Computed values

Lu4O9Sr3 (R32) | r²SCAN (remark: signs depend on the cell's orientation) | frequency-doubling coefficient d11 0.38 pm/V
CaLa2Te4 (P2/m) | HSE | calculated energy band gap 1.34 eV
AlF5Fe (010) (Immm), terminated by F over FeAlF3, from the bulk band edges | HSE | E_vac − E_VBM 6.99 eV
Nb on GaAs(110) | r2SCAN with HSE06 band edges (remark: this method failed a lab check: a barrier's change between two contacts on one III–V crystal; this method failed a lab check: a barrier's change between two nitrides or other such compounds on Si or Ge) | n-type Schottky barrier height 0.898 eV | p-type Schottky barrier height 0.328 eV; vs observed: Nb on GaAs: Schottky barrier for electrons 0.77 eV (film, 1e+16 carriers per cm³, MOCVD-grown GaAs, metal deposited in UHV, I-V)
Lu2WO6 (P212121), Mn on W's site | r2SCAN with HSE06 band edges | emission FWHM at room temperature for electron capture in charge state -1 0.63 eV
hexagonal MoSi2, -1.5% [11-20] uniaxial strain | HSE | c-axis lattice parameter 6.579 Å | density 6.458 g/cm³ | average nearest-neighbor distance 2.546 Å | minimum first-shell distance around Si 2.540 Å | first-shell Si bond distance (max.) 2.667 Å | average transverse strain 0.283 %; vs observed: unstrained MoSi2 (β, CrSi2 type, P6222): a = 4.596, c = 6.55 Å, density 6.32 g/cm³
Ge3InTe (P63mc) | r2SCAN+rVV10 | calculated energy band gap 0.08 eV
TaOBrCl2 (C2/m) | r2SCAN+rVV10 | energy separation between the two highest valence bands 0.00 eV
C12H14Br2N2Zn (C2/c) | r2SCAN+rVV10 | electron effective mass m* 3.50 m_e
MgScAlHfO6 (R3) | HSE | calculated energy band gap 6.78 eV
Al3Pd2 (P63/mmc) | r²SCAN | atomic volume 17.0 A^3/atom
Au3Sr7 (P63mc) | r²SCAN | L* 87 | CIELAB a* (+ red, − green) -3 | b* 5 | metric chroma C*ab 6